Calculated properties

| Crystal | Symmetry | System | Method | Remark | Result |
|---|---|---|---|---|---|
| monoclinic cesium indium selenide (CsInSe2) | C2/c | - | r2SCAN+rVV10 | - | mean Cs Bader volume 39.0 Å^3; mean In Bader volume 20.8 Å^3; mean Se Bader volume 40.5 Å^3 |
| rhombohedral scandium chloride (Sc7Cl12) | R3 | - | DFT-r2SCAN | - | enthalpy of formation -2.10 eV/atom |
| trigonal hafnium zirconium selenide (HfZr2Se6) | P-3m1 | - | rev-vdW-DF2 | - | calculated density 6.15 g/cm3; ΔE vs. competing phases -1 meV per atom |
| orthorhombic Li4B3C5 | Cmm2 | - | DFT-r2SCAN | - | magnetization M 0.00 μB per atom |
| tetragonal titanium gallium antimonide (Ti4GaSb) | P4/mcc | - | DFT-r2SCAN | - | density of states at the Fermi energy 0.55 per eV per atom |
| trigonal intermetallic Mg2Ga7 | P-31m | - | DFT-r2SCAN | - | Ga 4s orbital occupancy per atom 1.3; DOS-weighted average of E − E_F over occupied Ga 4s states -5.73 eV; Ga 4p orbital occupancy per atom 2.1; DOS-weighted average of E − E_F over occupied Ga 4p states -3.78 eV |
| RbCrUO6 | P21/c | - | r2SCAN+U | - | maximum sphere-projected spin moment 0.80 μ_B; mean spin splitting ⟨ΔE_s⟩ of the filled bands (topmost 1 eV) 0.010 eV; mean spin splitting ⟨ΔE_s⟩ of the empty bands (lowest 1 eV) 0.008 eV; energy by which the best altermagnetic configuration is favored over the best non-altermagnetic one 0.0 meV per magnetic atom |
| LaPdAs | P63/mmc | - | DFT-PBEsol | - | bulk elastic modulus 103 GPa |
| La2MgSn2 | P4/mbm | - | DFT-r2SCAN | - | mean Bader charge on lanthanum atoms 1.30 e; mean Bader charge on magnesium atoms 0.87 e; mean Bader charge on tin atoms -1.74 e |
| triclinic Rb2CaSi4O10 | P-1 | - | DFT-r2SCAN | - | hull distance 0.0 meV per atom; energy of cohesion 5.94 eV/atom; calculated density 2.95 g/cm3 |
| Zn2GeTe4 | I-4 | (112) surface | r2SCAN+rVV10 | may be polar | surface energy γ 0.56 J/m2 |
| monoclinic platinum silicide (Pt6Si5) | P2_1/m | - | DFT-r2SCAN | - | D(E_F) with spin-orbit interaction 0.12 per eV per atom; cohesive energy including spin-orbit coupling 5.61 eV/atom |
| monoclinic cesium lithium cadmium fluoride (Cs2Li2CdF6) | C2/m | - | DFT-r2SCAN | - | energy spacing of the two uppermost valence bands 0.02 eV |
| orthorhombic francium copper titanium telluride (Fr2Cu2TiTe4) | C222 | - | r2SCAN+rVV10 | - | electron effective mass for density of states calculations 0.85 mₑ; CB effective density of states at 300 K 2e+19 cm^-3; energy distance from the lowest conduction band to the next 0.32 eV; effective mass of holes 1.2 mₑ; effective hole mass for density of states calculations 1.2 mₑ; effective density of states at the valence band edge at 300 K 3.5e+19 cm^-3 |
| YOF(0001) [R-3m]/ZrSe2(0001) [P-3m1] interface | - | - | r2SCAN+rVV10 | - | work of separation 0.34 J/m2; minimum interfacial distance 3.28 Å; interface dipole Δ 0.33 eV |
| CdGaBiSe | P63mc | - | r2SCAN+D4 | - | calculated density 6.50 g/cm3; ΔE vs. competing phases 24 meV per atom; DOS(E_F) 0.01 per eV per atom |